DFT results

LaRh3GaB (Cmcm, orthorhombic)
functional: r2SCAN meta-GGA
Drude plasma energy ħΩ_p: 1.62 eV
square root of the mean-square Fermi velocity: 3.37 ×10⁵ m/s
product of resistivity and mean free path: 67.5 ×10⁻¹⁶ Ω m²
minimum plasma energy ħω_p: 1.35 eV
ωp,max: 1.95 eV
ρ × λ (best axis): 46.7 ×10⁻¹⁶ Ω m²

AgNiTe2 (R-3m, rhombohedral)
functional: r2SCAN meta-GGA
mean net atomic charge of Ag from Bader analysis: 0.20 e
mean net atomic charge of Ni from Bader analysis: 0.20 e
mean net atomic charge of Te from Bader analysis: -0.20 e

ZrAu4Al3 (R-3m, rhombohedral)
functional: r2SCAN meta-GGA
real part of the dielectric constant at a wavelength of 633 nm: -5.5
dielectric loss factor ε″ at 633 nm wavelength: 27

(100)-oriented CuInSiTe4 surface (I-4, tetragonal), terminated by a half-occupied layer of Te, with a half-occupied layer of Te and CuInSi beneath
functional: r2SCAN+rVV10
surface energy: 0.5 J/m^2

Na3As (P6_3/mmc, hexagonal), using the Na3Sb cell parameters
functional: HSE06 hybrid DFT
calculated minimum direct energy gap: 0.344 eV

CsLiAg2Te2 (P-3m1, trigonal)
functional: DFT (PBEsol)
remark: without LO-TO splitting
highest-frequency Γ mode without LO–TO splitting: 223 1/cm

LaMnSb2 (P4/nmm, tetragonal)
functional: r2SCAN+rVV10
Fermi-level density of states g(EF) in the presence of SOC: 0.24 per eV per atom

Ti2Fe2Rh2InGa (P-4m2)
functional: r2SCAN meta-GGA
elastic tensor component C11: 269 GPa
elastic tensor component C12: 68.0 GPa
elastic tensor component C13: 136 GPa
elastic tensor component C33: 221 GPa
elastic tensor component C44: 91.1 GPa
elastic tensor component C66: 35.4 GPa

LuS2 (C2/m, monoclinic)
functional: r2SCAN meta-GGA
density ρ: 5.62 g/cm^3
E_compound − E_competing phases: 78 meV/atom
cohesive energy per atom: 5.27 eV atom⁻¹

Y3SbAsSe (C2, monoclinic)
functional: PET-OMat-S (machine-learned potential)
largest normal-mode wavenumber at the simulation cell's Brillouin-zone center: 209.2 1/cm
E_mix (ref. Y3Sb2Se and Y3As2Se, both Immm): 14.79 meV/atom

DyMn6Sn6 (P6/mmm)
functional: r2SCAN meta-GGA
mean Bader atomic volume of dysprosium: 17.6 Å3
mean Bader atomic volume of manganese: 14.3 Å3
mean Bader atomic volume of tin: 24.5 Å3

Na2TlPuI6 (R3)
functional: r2SCAN+rVV10
ΔE_hull: 28 meV/atom
cohesive energy per atom: 2.97 eV atom⁻¹
density ρ: 5.10 g/cm^3
spin-orbit-corrected formation energy per atom: -1.231 eV atom⁻¹

Mg3CdIr4Rh4Al4 (P-43m)
functional: HSE06 hybrid DFT
calculated band gap: 0.0 eV

CeNi2Sn2 (I4/mmm, tetragonal)
functional: r2SCAN meta-GGA
magnetic moment: 0.0 Bohr magnetons per atom

La2Co7 (R-3m)
functional: r2SCAN meta-GGA
cell volume per atom: 15 A^3/atom

alpha-P4S3I2
functional: r2SCAN+rVV10
P 3p electron count per atom (filled states): 3.1
S 3p electron count per atom (filled states): 4.3
I 5p electron count per atom (filled states): 5.1
mean energy of the filled iodine 5p states measured from the valence band edge: -1.81 eV

TiPdGe (P-62m, hexagonal), (0001) biaxial strain, ε = +1.2%
functional: SevenNet-0 (machine-learned potential)
lowest Γ-point phonon frequency excluding acoustic modes (imaginary reported as negative): 56.66 1/cm

K2ThSnTe4 (P2/m, monoclinic)
functional: r2SCAN+rVV10 shifted to the HSE06 gap
long-wavelength refractive index: 2.83
high-frequency dielectric constant ε∞: 7.98
RI at 589 nm: 3.51
Δn (long-wavelength limit): 0.438
double refraction for 589 nm light: 1.096
direct absorption onset at α = 1 μm⁻¹: 2.15 eV

Ga2V4O9 (C2/c, monoclinic)
functional: r2SCAN+U
F_vib including zero-point energy at 50 K: 71 meV/atom
F_vib including zero-point energy at 100 K: 70 meV/atom
F_vib including zero-point energy at 200 K: 64 meV/atom
F_vib including zero-point energy at 298 K: 51 meV/atom
F_vib including zero-point energy at 600 K: -24 meV/atom
F_vib including zero-point energy at 1000 K: -179 meV/atom

HfNiGe (Pnma, orthorhombic)
functional: HSE06 hybrid DFT
calculated band gap: 0.0 eV

Hf2N2Se (P-3m1, trigonal)
functional: r2SCAN meta-GGA
cell volume per atom: 15 A^3/atom

Cr3Ir5 (I4/mmm)
functional: r2SCAN with spin–orbit coupling
magnetocrystalline anisotropy constant: -17.2 MJ/m³
E_MCA: -3.9 meV per magnetic atom

MgZnO2 (R-3m, rhombohedral)
functional: r2SCAN meta-GGA
absolute value of eQV_zz/h at the zinc nucleus: 1.08 MHz
highest NQR transition frequency for Zn: 0.323 MHz
main component Vzz of the EFG tensor at O: -0.041 ×10²¹ V/m²
EFG asymmetry (O): 0.00
absolute value of eQV_zz/h at the oxygen nucleus: 0.025 MHz
highest NQR transition frequency for O: 0.008 MHz

BaPd2S4 (P2_1/m, monoclinic)
functional: PET-OMat-S (machine-learned potential)
cell volume per atom: 23 A^3/atom